Simulation summary

Compound & Symmetry & Theory & Result \\
\hline
Sc3AsTe2 & C2/m, no. 12 & DFT (r2SCAN) & unit cell volume (24 atoms) 572.2 Å³ \\
gold(III) oxide & Fdd2, no. 43 & DFT (PBEsol) & volume of the unit cell 525.0 Å³; number of formula units Z 8 \\
In2WO4 & I-42d, no. 122 & DFT (PBE) & unit cell volume 646.2 Å³; number of formula units Z 4 \\
cubic CaTiO3 & Pm-3m & hybrid DFT (HSE06) & cell volume (Z = 1) 56.70 Å³ \\
indium phosphide & - & DFT (PBEsol) & cell volume 202.6 Å³; number of atoms in the cell 8 \\
ScPt2Ge & Cmcm, no. 63 & hybrid DFT (HSE06) & volume of the conventional unit cell 264.8 Å³; number of atoms in the cell 16 \\
Ag2CdSiSe2Te2 & Fmm2, no. 42 & DFT (r2SCAN) & cell volume V (Z = 4) 914.5 Å³; volume per atom 28.58 Å³ \\
SrCa2Sb2 & P-3m1, no. 164 & hybrid DFT (HSE06) & volume of the conventional unit cell 182.8 Å³; number of atoms in the cell 5 \\